Calculations on FeAl2O4 in Imma with PBEsol+DMFT at 600 K, paramagnetic yield a largest instantaneous local moment along one axis by DMFT of 3.86 μB, a paramagnet's largest lasting local moment along one axis by DMFT of 3.84 μB and a gap of the paramagnet by DMFT of 3.01 eV.